## In₅Sb (space group Cmmm)
r²SCAN results
average volume per atom: 27.4 A^3/atom

## MnTa₂S₆ (space group P1̄)
r2SCAN+rVV10 results
average volume per atom: 21.2 A^3/atom

## Ag2ZnGa2S5 (space group Cm), -0.5% biaxial strain in the (001) plane
r²SCAN results
average volume per atom: 21.0 A^3/atom

## Na₄WO₅ (space group I4)
r²SCAN results
average volume per atom: 12.4 A^3/atom

## Pd₈SbP₂ (space group C2/m)
optPBE-vdW results
average volume per atom: 16.0 A^3/atom

## ordered NiSi₀.₅Ge₀.₅ (space group Fm3̄m), at 4 GPa
r²SCAN results
average volume per atom: 11.5 A^3/atom

## La₃Ga₅NbO₁₄ (space group C2)
r²SCAN results
average volume per atom: 13.3 A^3/atom

## TiMoCo3Pt3 (space group P-4m2)
GGA-PBEsol results
average volume per atom: 13.2 A^3/atom